Compound; Symmetry; Theory; Dimensionless Fröhlich hole–LO-phonon coupling strength; Frohlich parameter (electron)
Ag1 Cd1 Cu1 S4 Si1; I4̄; r²SCAN; 1.1; 0.51
half-Heusler LiCdAs; F4̄3m; r²SCAN; 0.45; 0.15
Ge2 O6 Ti1; C2/c; r²SCAN; 4.5; 3.6